Calculated properties

Crystal  Space group  Functional  Result
Cu5MoNbTi  P4/mmm, tetragonal  PBEsol  unit-cell volume (Z = 1) 105.4 Å³
SnO2  Fd-3m  SevenNet-0 (machine-learned potential)  volume of the conventional unit cell (Z = 16) 741.3 Å³
perovskite VSrO3  -  HSE06  volume of the unit cell (Z = 1) 55.25 Å³
InSb (indium antimonide)  P4/mmm, tetragonal  RPBE  conventional cell volume 57.78 Å³; number of atoms in the cell 2
ZnCd3MgTe5  R3m, rhombohedral  LDA  cell volume V (hexagonal axes) 960.2 Å³; number of formula units Z 3
natrite (sodium carbonate)  -  PET-MAD-S 1.6+D3(BJ) (machine-learned potential)  cell volume V 263.0 Å³; number of atoms in the cell 24
Pt8V  I4/mmm, tetragonal  PBEsol  unit-cell volume (18 atoms) 265.0 Å³
SnZnTi2  I-4m2, tetragonal  PBEsol  conventional cell volume (Z = 2) 135.8 Å³; volume per atom 16.98 Å³
HgNa2F5  P4/mmm, tetragonal  HSE06  unit cell volume (Z = 1) 145.7 Å³
LiSr2BO3F2  P-42_1m, tetragonal  r2SCAN  unit cell volume 220.3 Å³; number of formula units Z 2; volume per atom 12.24 Å³
L12 Cu3Pt  -  PET-OMAD-S (machine-learned potential)  cell volume V (Z = 1) 49.28 Å³
Tl2Th  Imma, orthorhombic  r2SCAN  unit cell volume 343.2 Å³; number of atoms in the cell 12
Li3PH5B  Cm, monoclinic  r2SCAN+rVV10  volume of the conventional unit cell 207.0 Å³; number of atoms in the cell 20; volume per atom 10.35 Å³
NaLiTa2O6  R32  PBEsol  volume of the conventional unit cell (hexagonal axes) 338.9 Å³; number of formula units Z 3
Li6NBr3  P2_1/c, monoclinic  r2SCAN  unit cell volume (Z = 2) 354.6 Å³; volume per atom 17.73 Å³
Ru3Mo  Imm2, orthorhombic  PBEsol  cell volume (8 atoms) 110.1 Å³
Cr5TaN6  P-6m2, hexagonal  PBE  unit cell volume 103.6 Å³; number of formula units Z 1; volume per atom 8.632 Å³
Bi4As2Se3  P-3m1, trigonal  MACE-MPA-0+D3(BJ) (machine-learned potential)  conventional cell volume (Z = 1) 249.1 Å³
Mn4CaS8  R-3m, rhombohedral  r2SCAN  cell volume (hexagonal axes, 39 atoms) 832.3 Å³
VNbTi2Si4  Pmmm, orthorhombic  PET-MAD-S 1.6 (machine-learned potential)  unit cell volume 114.7 Å³; number of atoms in the cell 8; volume per atom 14.33 Å³
K2AcSbS4  P2/m  r2SCAN+SOC  unit cell volume 229.8 Å³; number of atoms in the cell 8
Ag2CaSrAsP  P-3m1, trigonal  SevenNet-0 (machine-learned potential)  cell volume 278.9 Å³; number of formula units Z 2; volume per atom 23.24 Å³
MoVScO7  P2_1/c, monoclinic  r2SCAN+rVV10  unit cell volume (Z = 4) 607.2 Å³
Mg2TeS  P4/mmm  PBEsol  unit cell volume 89.27 Å³; number of formula units Z 1; volume per atom 22.32 Å³
Ga4InAlN6  Cm, monoclinic  PBE  unit cell volume (Z = 2) 293.0 Å³
Ag3F13  P-1, triclinic  PBE  unit cell volume (Z = 1) 280.6 Å³
Sc2IrHg  Fm-3m  PBE  cell volume V 305.6 Å³; number of formula units Z 4; volume per atom 19.10 Å³
TaV2AsO8  Imm2  r2SCAN  conventional cell volume (Z = 2) 248.4 Å³
SnPtS  Pca2_1, orthorhombic  SevenNet-0 (machine-learned potential)  volume of the conventional unit cell (Z = 4) 237.9 Å³
MoVS2Te2  R3m, rhombohedral  rev-vdW-DF2  unit cell volume (hexagonal axes, Z = 3) 383.8 Å³; volume per atom 21.32 Å³
TlKGe2I6  Fm-3m, cubic  r2SCAN  cell volume 1615 Å³; number of atoms in the cell 40
Hg3Sb  Pmmm, orthorhombic  PET-OMat-S (machine-learned potential)  volume of the unit cell 113.7 Å³; number of atoms in the cell 4; volume per atom 28.42 Å³